Calculations on Ga2In2SSe3 (space group P3m1) with MACE-MPA-0+D3(BJ) (machine-learned potential) yield a cell volume (8 atoms) of 213.6 Å³.
Calculations on BInPSb (space group R3m) with DFT-PBE yield a cell volume (hexagonal axes, Z = 3) of 268.1 Å³.
Calculations on Bi2NiO6Zr (space group P21/c) with r2SCAN+U yield a cell volume of 258.2 Å³ and a number of formula units Z of 2.
Calculations on GeHf (space group P213) with DFT-r2SCAN yield a cell volume of 151.6 Å³ and a number of atoms in the cell of 8.
With DFT-HSE06, we obtain for Be2SnZn2Te5 (space group Imm2) a cell volume of 564.7 Å³ and a number of atoms in the cell of 20.
Calculations on AgNiSrZn (space group R3m) with DFT-PBEsol yield a cell volume (hexagonal axes) of 252.1 Å³ and a number of formula units Z of 3.
With DFT-r2SCAN, we obtain for N4Sc2W (space group Pmma) a cell volume (Z = 2) of 177.8 Å³.
Calculations on S2Se6SnTiZr2 (space group P1) with HSE06+D3(BJ) yield a cell volume (12 atoms) of 273.8 Å³.
With GFN1-xTB (tight binding), we obtain for germanium-II a cell volume (4 atoms) of 76.96 Å³.
Calculations on copper indium sulfide (space group R3m) with DFT-r2SCAN yield a cell volume (hexagonal axes, Z = 3) of 255.1 Å³.
With DFT-r2SCAN, we obtain for BPd2Pt (space group Imm2) a cell volume (Z = 2) of 106.2 Å³.
With WC, we obtain for potassium peroxide (space group P42/mnm) a cell volume of 173.4 Å³ and a number of atoms in the cell of 8.
Calculations on YCoSi (space group P4/nmm) with DFT-r2SCAN yield a cell volume (6 atoms) of 105.2 Å³.
With DFT-r2SCAN, we obtain for CMo2Ta (space group P63/mmc) a cell volume (8 atoms) of 112.4 Å³.
Calculations on C4TaTiV2 (space group P2/m) with DFT-r2SCAN yield a cell volume (Z = 1) of 78.51 Å³ and a volume per atom of 9.814 Å³.
With DFT-PBEsol, we obtain for CaMg3Se4 (space group Cm) a cell volume of 448.4 Å³ and a number of formula units Z of 2.
Calculations on AsB3S2 (space group R3m) with DFT-r2SCAN yield a cell volume (hexagonal axes, 18 atoms) of 256.1 Å³.
With vdW-DF-cx, we obtain for Ag5Pt (space group Pmmm) a cell volume (Z = 1) of 99.85 Å³.
Calculations on Fe3Mg2O8V (space group C2/m) with PBE+U yield a cell volume (Z = 2) of 311.6 Å³.
With MACE-MPA-0 (machine-learned potential), we obtain for AsCdGaTe (space group R3m) a cell volume (hexagonal axes) of 359.6 Å³ and a number of formula units Z of 3.
With SOGGA, we obtain for BaCd2Sr (space group R3m) a cell volume (hexagonal axes) of 475.1 Å³ and a number of formula units Z of 3.
With HSE06+D3(BJ), we obtain for C2SSe2Ta4Te (space group Cm) a cell volume of 329.8 Å³, a number of formula units Z of 2 and a volume per atom of 16.49 Å³.
Calculations on Sc5Sn3 (space group P63/mcm) with AM05 yield a cell volume (Z = 2) of 363.0 Å³.
With optB88-vdW, we obtain for La2O4RbTl (space group P-6m2) a cell volume of 157.2 Å³, a number of formula units Z of 1 and a volume per atom of 19.65 Å³.